| Formula | Symmetry | System | Functional | Result |
|---|---|---|---|---|
| tetragonal Hf<sub>2</sub>GeSi<sub>2</sub> | P4/mbm | - | DFT (r2SCAN) | calculated bandgap energy 0.00 eV |
| orthorhombic Lu<sub>3</sub>GeSe<sub>2</sub> | Immm | on the lattice of Sc3GeSe2 | DFT (PBEsol) | lowest optical phonon frequency at Γ (imaginary shown as negative) 72.17 cm-1 |